Simulation summary

Task: estimate the r²SCAN result for PtIr3V2 (Cmmm).
Answer: interband ε2 (3 eV) 28 and interband ε2 (5 eV) 8.9

Q: What does r²SCAN give for Zn16Sc2Si (R3m)?
A: The interband ε2 (3 eV) is 26 and the interband ε2 (5 eV) is 5.5.

Task: estimate the r²SCAN result for In2AuLa (Cmcm).
Answer: interband ε2 (3 eV) 14 and interband ε2 (5 eV) 5.5

Task: estimate the r²SCAN result for InRuNi2B (P4/mmm).
Answer: interband ε2 (0.5 eV) 44, interband ε2 (0.75 eV) 32, interband ε2 (1 eV) 27, interband ε2 (1.25 eV) 32, interband ε2 (1.5 eV) 30 and interband ε2 (2 eV) 19

Q: What does r²SCAN give for Ru5V4Ta (P4/mmm)?
A: The interband ε2 (3 eV) is 33 and the interband ε2 (5 eV) is 13.

Q: What does r²SCAN give for ZrHfSb (I4/mmm)?
A: The interband ε2 (0.5 eV) is 47, the interband ε2 (0.75 eV) is 32, the interband ε2 (1 eV) is 28, the interband ε2 (1.25 eV) is 26, the interband ε2 (1.5 eV) is 24 and the interband ε2 (2 eV) is 16.

Task: estimate the r²SCAN result for ZnNi2Co (Pmmm).
Answer: interband ε2 (0.5 eV) 44, interband ε2 (0.75 eV) 42, interband ε2 (1 eV) 45, interband ε2 (1.25 eV) 36, interband ε2 (1.5 eV) 28 and interband ε2 (2 eV) 18

Task: estimate the r²SCAN result for Al2Au9Ca3 (Immm).
Answer: interband ε2 (3 eV) 5.5 and interband ε2 (5 eV) 5.5

Q: What does r²SCAN give for Ga3Ir2Sc3 (P-62m)?
A: The interband ε2 (3 eV) is 13 and the interband ε2 (5 eV) is 8.4.

Q: What does r²SCAN give for Ga2Cu5Sc (P4/mmm)?
A: The interband ε2 (0.5 eV) is 43, the interband ε2 (0.75 eV) is 44, the interband ε2 (1 eV) is 41, the interband ε2 (1.25 eV) is 37, the interband ε2 (1.5 eV) is 30 and the interband ε2 (2 eV) is 12.

Q: What does r²SCAN give for Al2Y4O (I4/mmm)?
A: The interband ε2 (3 eV) is 7.4 and the interband ε2 (5 eV) is 6.0.

Q: What does r²SCAN give for AuCuSb4 (P21/c)?
A: The interband ε2 (0.5 eV) is 68, the interband ε2 (0.75 eV) is 43, the interband ε2 (1 eV) is 39, the interband ε2 (1.25 eV) is 46, the interband ε2 (1.5 eV) is 49 and the interband ε2 (2 eV) is 32.

Task: estimate the r²SCAN result for NiCr3 (Cmmm).
Answer: interband ε2 (0.5 eV) 33, interband ε2 (0.75 eV) 27, interband ε2 (1 eV) 25, interband ε2 (1.25 eV) 31, interband ε2 (1.5 eV) 36 and interband ε2 (2 eV) 28

Task: estimate the r²SCAN result for Al3RhY2LaSi2 (Amm2).
Answer: interband ε2 (3 eV) 16 and interband ε2 (5 eV) 9.2

Task: estimate the r²SCAN result for GaAg3Mg2 (P2/m).
Answer: interband ε2 (0.5 eV) 70, interband ε2 (0.75 eV) 32, interband ε2 (1 eV) 23, interband ε2 (1.25 eV) 21, interband ε2 (1.5 eV) 23 and interband ε2 (2 eV) 22

Q: What does r²SCAN give for Ga2PtIrSr (P4/nmm)?
A: The interband ε2 (0.5 eV) is 49, the interband ε2 (0.75 eV) is 38, the interband ε2 (1 eV) is 23, the interband ε2 (1.25 eV) is 20, the interband ε2 (1.5 eV) is 27 and the interband ε2 (2 eV) is 23.

Q: What does r2SCAN+rVV10 give for LaPt4Bi12 (Im-3)?
A: The interband ε2 (0.5 eV) is 124, the interband ε2 (0.75 eV) is 54, the interband ε2 (1 eV) is 41, the interband ε2 (1.25 eV) is 37, the interband ε2 (1.5 eV) is 34 and the interband ε2 (2 eV) is 24.

Q: What does r²SCAN give for YNiGaAl3 (Cmcm)?
A: The interband ε2 (0.5 eV) is 50, the interband ε2 (0.75 eV) is 43, the interband ε2 (1 eV) is 35, the interband ε2 (1.25 eV) is 34, the interband ε2 (1.5 eV) is 30 and the interband ε2 (2 eV) is 22.

Q: What does r²SCAN give for Ca4PdAgAu2 (R-3m)?
A: The interband ε2 (3 eV) is 5.1 and the interband ε2 (5 eV) is 5.2.

Q: What does r²SCAN give for BaCuIn4 (Cmcm)?
A: The interband ε2 (0.5 eV) is 100, the interband ε2 (0.75 eV) is 70, the interband ε2 (1 eV) is 52, the interband ε2 (1.25 eV) is 48, the interband ε2 (1.5 eV) is 35 and the interband ε2 (2 eV) is 18.

Task: estimate the r²SCAN result for Hf3Se (Cmcm).
Answer: interband ε2 (3 eV) 15 and interband ε2 (5 eV) 9.4

Task: estimate the r²SCAN result for AlFeIr2 (P4/mmm).
Answer: interband ε2 (3 eV) 22 and interband ε2 (5 eV) 8.6

Q: What does r²SCAN give for GaCo2Ca (R-3m)?
A: The interband ε2 (3 eV) is 9.3 and the interband ε2 (5 eV) is 4.0.

Q: What does r²SCAN give for Sn2PdMg (Cmcm)?
A: The interband ε2 (3 eV) is 13 and the interband ε2 (5 eV) is 6.3.